DFT results

formula & space group & theory & volume of the unit cell [Å³] & number of atoms in the cell & volume per atom [Å³] \\
\hline
Ca3Ga & P4/mmm & LDA & 120.3 & 4 & 30.08 \\